Calculated properties

EAM (force field) predicts that Mo3Ni2 (C2/m) has a unit cell volume of 143.1 Å³ and a number of formula units Z of 2.

PW91 predicts that BiSc2F9 (Cmmm) has a unit cell volume (Z = 2) of 455.3 Å³.

r²SCAN predicts that HfTa2O7 (C2/c) has a unit cell volume of 487.6 Å³ and a number of atoms in the cell of 40.

MACE-MPA-0 (machine-learned potential) gives ordered NiGa0.25Al1.75 (R3m) a unit cell volume (hexagonal axes, 36 atoms) of 547.8 Å³.

PET-MAD-S 1.6 (machine-learned potential) gives Li2RaPbSe4 (I-42m) a unit cell volume (Z = 2) of 473.4 Å³.

r²SCAN predicts that half-Heusler ZrRuTe has a unit cell volume (Z = 4) of 249.0 Å³.

GGA-PBEsol gives Ba2MgF6 (P-3m1) a unit cell volume (Z = 1) of 126.3 Å³.

B3LYP gives holmium vanadate (HoVO4) (I41/amd) a unit cell volume of 321.8 Å³ and a number of formula units Z of 4.

r2SCANh gives Be2AsN3 (Cmc21) a unit cell volume (Z = 4) of 204.5 Å³.

r2SCAN+rVV10 gives Na2TeI6 (P-31m) a unit cell volume (9 atoms) of 351.9 Å³.

r2SCAN+U gives Ag5CuF8 (I-4) a unit cell volume (Z = 2) of 365.7 Å³.

r²SCAN predicts that LaY2Zn4Si4 (Immm) has a unit cell volume (22 atoms) of 420.4 Å³.

r2SCAN+rVV10 gives SrCa2F6 (P-3m1) a unit cell volume of 127.4 Å³, a number of formula units Z of 1 and a volume per atom of 14.15 Å³.

r²SCAN predicts that Zr2NiPdSn2 (P-4m2) has a unit cell volume (6 atoms) of 121.5 Å³.

GGA-PBEsol gives Hf4AuHgC2 (P-6m2) a unit cell volume (Z = 1) of 130.9 Å³.

GGA-PBE predicts that fcc Ir (Fm-3m) has a unit cell volume (4 atoms) of 58.06 Å³ and a volume per atom of 14.51 Å³.